DFT results

When a Cl atom occupying a S lattice site (Cl_S) in triclinic AuPS4 [P-1] (2i site, fractional coordinates 0.33, 0.97, 0.83, growth regime where this defect forms most readily) is calculated with r2SCAN+rVV10 with HSE06 band edges, the ΔEf(q = +1) with the Fermi energy at the VBM is 0.43 eV, the ΔEf(q = 0) with the Fermi energy at the VBM is 1.01 eV and the ΔEf(q = -1) with the Fermi energy at the VBM is 2.45 eV. We ran r²SCAN on GaAl3As4 [P-43m] and found that its effective e33 along the optimum direction is 0.12 C/m², its maximum longitudinal piezoelectric strain coefficient is 1.1 pC/N, its largest shear piezoelectric strain coefficient is 1.8 pC/N, its magnitude of the piezoelectric charge constant under hydrostatic pressure is 0.0 pC/N, its maximum longitudinal piezoelectric voltage coefficient is 10.9 mV m/N and its largest squared thickness coupling factor is 0.1 %. When the Cu–Si antisite pair in orthorhombic Zr3Cu4Si4 (zirconium copper silicide) [Immm] (charge: 0) is calculated with r²SCAN, the close anti-site pair energy is 1.29 eV. When CaSnI4 [C2/m] is calculated with r2SCAN+rVV10, the ΔEf is -1.19 eV per atom. We ran r²SCAN on orthorhombic Ho3WB7 (holmium tungsten boride) [Cmcm] and found that its density of states at the Fermi level with spin-orbit coupling is 0.12 per eV per atom. We ran r2SCAN+rVV10 on rhombohedral TaSe (tantalum selenide) [R-3m] and found that its C11 is 159 GPa, its C12 is 87.6 GPa, its C13 is 20.4 GPa, its C33 is 59.9 GPa, its C44 is 17.7 GPa and its C14 is 8.3 GPa. When cubic intermetallic Ta6CrAl [Pm-3] is calculated with r²SCAN, the number of electrons in occupied 5d states per Ta atom is 4.1, the normalized first moment of the occupied Ta 5d projected density of states about EF is -1.98 eV, the number of electrons in occupied 3d states per Cr atom is 5.0, the normalized first moment of the occupied Cr 3d projected density of states about EF is -1.77 eV, the number of electrons in occupied 3p states per Al atom is 2.4 and the normalized first moment of the occupied Al 3p projected density of states about EF is -2.98 eV. When Zn2SnTe4 [P-42m] is calculated with GGA-PBEsol, the B0 is 35 GPa.